{"formula": "stage-2 lithiated graphite (LiC12)", "xc": "r2SCAN+rVV10", "energy above hull [meV/atom]": 0.0, "cohesive energy [eV/atom]": 7.26, "states at Fermi level [per eV per atom]": 0.13, "unenhanced Sommerfeld coefficient [mJ/(mol K²)]": 3.9, "density [g/cm³]": 2.28, "measured": "Sommerfeld coefficient 5.27 mJ/(mol K²) (low-temperature specific heat)"}
{"formula": "LaNiPdSb2", "sg": "P4/nmm", "xc": "r²SCAN", "energy above hull [meV/atom]": 61, "cohesive energy [eV/atom]": 4.37, "states at Fermi level [per eV per atom]": 0.45, "unenhanced Sommerfeld coefficient [mJ/(mol K²)]": 5.25, "density [g/cm³]": 8.36, "formation energy with spin-orbit coupling [eV/atom]": -0.815}
{"formula": "Ca2MgIr2", "sg": "Immm", "xc": "r²SCAN", "energy above hull [meV/atom]": 15, "cohesive energy [eV/atom]": 4.45, "states at Fermi level [per eV per atom]": 0.51, "unenhanced Sommerfeld coefficient [mJ/(mol K²)]": 5.95, "density [g/cm³]": 7.57, "formation energy with spin-orbit coupling [eV/atom]": -0.417}
{"formula": "Y3ZnC", "sg": "Pnma", "xc": "r²SCAN", "energy above hull [meV/atom]": 13, "cohesive energy [eV/atom]": 4.68, "states at Fermi level [per eV per atom]": 0.75, "unenhanced Sommerfeld coefficient [mJ/(mol K²)]": 8.85, "density [g/cm³]": 5.03}
{"formula": "Mg6AuIn", "sg": "P4/mmm", "xc": "r²SCAN", "energy above hull [meV/atom]": 56, "cohesive energy [eV/atom]": 2.23, "states at Fermi level [per eV per atom]": 0.33, "unenhanced Sommerfeld coefficient [mJ/(mol K²)]": 6.32, "density [g/cm³]": 4.64, "formation energy with spin-orbit coupling [eV/atom]": -0.224}
{"formula": "Sr2PtCu3Ga4", "sg": "P-4m2", "xc": "r²SCAN", "energy above hull [meV/atom]": 56, "cohesive energy [eV/atom]": 3.69, "states at Fermi level [per eV per atom]": 0.45, "unenhanced Sommerfeld coefficient [mJ/(mol K²)]": 10.5, "density [g/cm³]": 7.35, "formation energy with spin-orbit coupling [eV/atom]": -0.453}
{"formula": "NbVSi2As2", "sg": "P4mm", "xc": "r²SCAN", "energy above hull [meV/atom]": 18, "cohesive energy [eV/atom]": 4.90, "states at Fermi level [per eV per atom]": 0.19, "unenhanced Sommerfeld coefficient [mJ/(mol K²)]": 2.76, "density [g/cm³]": 6.36}
{"formula": "Tl2CuI2Cl2", "sg": "I4/mmm", "xc": "r2SCAN+rVV10", "energy above hull [meV/atom]": 7, "cohesive energy [eV/atom]": 2.82, "states at Fermi level [per eV per atom]": 0.17, "unenhanced Sommerfeld coefficient [mJ/(mol K²)]": 2.80, "density [g/cm³]": 6.46, "formation energy with spin-orbit coupling [eV/atom]": -0.713}